Calculated properties

Within r²SCAN, In₂Co₃S₂ (R3̄m, No. 166) is found to have an electronic specific heat Cel of 0.7 J/(mol K).